Computed values

Heusler HfNi₂Al in Fm3̄m, #225; DFT-LDA; cell volume: 209.2 Å³; number of atoms in the cell: 16
Ba₂Sr₂BeO₅ in Cmcm, #63; r2SCAN meta-GGA; volume of the unit cell: 683.6 Å³; number of atoms in the cell: 40
PtSi in P2₁3, #198; AM05; unit cell volume: 116.4 Å³; number of formula units Z: 4
body-centered cubic Pt; MEAM (force field); unit cell volume: 29.43 Å³; number of atoms in the cell: 2
LaCoGe in P4/nmm, #129; r2SCAN meta-GGA; unit cell volume (Z = 2): 126.1 Å³; volume per atom: 21.02 Å³
Na3LiO2 in Pn-3m; PBEsol+D3(BJ); unit cell volume: 147.4 Å³; number of atoms in the cell: 12
Sc2In3GaN6 in Cm; DFT (PBE); volume of the conventional unit cell (24 atoms): 290.2 Å³
Hf2N2O in I4/mmm; DFT-LDA; conventional cell volume: 167.0 Å³; number of atoms in the cell: 10; volume per atom: 16.70 Å³
TiSnO₃ in C2/m, #12; DFT (PBE); cell volume V: 375.0 Å³; number of formula units Z: 4
Zr₃CoSi₂ in Pnma, #62; r2SCAN meta-GGA; unit-cell volume (Z = 4): 426.0 Å³
half-Heusler HfRuSb; r2SCAN meta-GGA; conventional cell volume (Z = 4): 248.0 Å³
WPt₂Al in P4/mmm, #123; DFT (PBEsol); unit-cell volume: 58.61 Å³; number of atoms in the cell: 4
Pb2Sn2Se3Te in P4mm; PET-OMAD-S (machine-learned potential); volume of the unit cell: 231.6 Å³; number of formula units Z: 1
Mg₃₆RuIr₁₇ in P4/mmm, #123; r2SCAN meta-GGA; volume of the unit cell (Z = 1): 891.0 Å³
CaO₂ in Cmcm, #63; SevenNet-l3i5 (machine-learned potential); volume of the unit cell: 173.6 Å³; number of atoms in the cell: 12
MgPd₃Cu₂ in P3̄m1, #164; r2SCAN meta-GGA; volume of the conventional unit cell: 83.21 Å³; number of formula units Z: 1